Crystal & Symmetry & Case & Method & Remark & Result \\
\hline
tetragonal Ca₂Ge₇O₁₆ & P4̄b2, #117 & p-type carriers & HSE06+SOC & The holes are so heavy that they may hop rather than move in bands, which the calculation assumes & Seebeck coefficient at 900 K (doping 1e+18 per cm³) 866 μV/K; Seebeck coefficient at 900 K (doping 1e+19 per cm³) 667 μV/K; Seebeck coefficient at 900 K (doping 1e+20 per cm³) 469 μV/K; Seebeck coefficient at 900 K (doping 1e+21 per cm³) 271 μV/K \\
rhombohedral MgHgS₂ & R3m, #160 & p-type carriers & HSE06+SOC & - & Seebeck coefficient at 900 K (doping 1e+18 per cm³) 713 μV/K; Seebeck coefficient at 900 K (doping 1e+19 per cm³) 514 μV/K; Seebeck coefficient at 900 K (doping 1e+20 per cm³) 317 μV/K; Seebeck coefficient at 900 K (doping 1e+21 per cm³) 132 μV/K \\
orthorhombic Cs₂Te₃ & Cmc2₁, #36 & p-type carriers & HSE06+SOC & - & Seebeck coefficient at 900 K (doping 1e+18 per cm³) 147 μV/K; Seebeck coefficient at 900 K (doping 1e+19 per cm³) 543 μV/K; Seebeck coefficient at 900 K (doping 1e+20 per cm³) 356 μV/K; Seebeck coefficient at 900 K (doping 1e+21 per cm³) 156 μV/K \\
cubic Ba₂InNbO₆ & Fm3̄m, #225 & p-type carriers & r2SCAN+SOC & - & Seebeck coefficient at 900 K (doping 1e+18 per cm³) 865 μV/K; Seebeck coefficient at 900 K (doping 1e+19 per cm³) 666 μV/K; Seebeck coefficient at 900 K (doping 1e+20 per cm³) 468 μV/K; Seebeck coefficient at 900 K (doping 1e+21 per cm³) 271 μV/K \\
orthorhombic SrAg₂GeS₄ & I222, #23 & electrons as charge carriers & r2SCAN+SOC & The undoped crystal's own electrons and holes change the coefficient by 10 μV/K or more up to 10¹⁸ per cm³ at 900 K, and the second set's often at heavier doping and lower temperature too. Those values hang on the gap, and on giving electrons and holes the same relaxation time. r2SCAN usually makes a gap too narrow. HSE06 gives these bands a gap of 1.41 eV & Seebeck coefficient at 900 K (doping 1e+18 per cm³) -503 μV/K; Seebeck coefficient at 900 K (doping 1e+19 per cm³) -336 μV/K; Seebeck coefficient at 900 K (doping 1e+20 per cm³) -176 μV/K; Seebeck coefficient at 900 K (doping 1e+21 per cm³) -86 μV/K \\
wurtzite ZnSe & P63mc & electrons & HSE06+SOC & - & Seebeck coefficient at 900 K (doping 1e+18 per cm³) -385 μV/K; Seebeck coefficient at 900 K (doping 1e+19 per cm³) -198 μV/K; Seebeck coefficient at 900 K (doping 1e+20 per cm³) -66 μV/K \\
monoclinic Au₃SnP₇ & P2₁/m, #11 & electrons as charge carriers & r2SCAN+SOC & The undoped crystal's own electrons and holes change the coefficient by 10 μV/K or more up to 10¹⁸ per cm³ at 300 K, up to 10¹⁹ at 600 K and up to 10²⁰ at 900 K, and the second set's often at heavier doping and lower temperature too. Those values hang on the gap, and on giving electrons and holes the same relaxation time. r2SCAN usually makes a gap too narrow. HSE06 gives these bands a gap of 0.47 eV & Seebeck coefficient at 900 K (doping 1e+18 per cm³) -23 μV/K; Seebeck coefficient at 900 K (doping 1e+19 per cm³) -48 μV/K; Seebeck coefficient at 900 K (doping 1e+20 per cm³) -141 μV/K; Seebeck coefficient at 900 K (doping 1e+21 per cm³) -86 μV/K \\
tetragonal TlInTe₂ & I4/mcm, #140 & p-type carriers & r2SCAN+SOC & The undoped crystal's own electrons and holes change the coefficient by 10 μV/K or more up to 10¹⁸ per cm³ at 600 K and up to 10¹⁹ at 900 K, and the second set's often at heavier doping and lower temperature too. Those values hang on the gap, and on giving electrons and holes the same relaxation time. r2SCAN usually makes a gap too narrow. HSE06 gives these bands a gap of 0.84 eV & Seebeck coefficient at 900 K (doping 1e+18 per cm³) 7 μV/K; Seebeck coefficient at 900 K (doping 1e+19 per cm³) 336 μV/K; Seebeck coefficient at 900 K (doping 1e+20 per cm³) 184 μV/K; Seebeck coefficient at 900 K (doping 1e+21 per cm³) 87 μV/K \\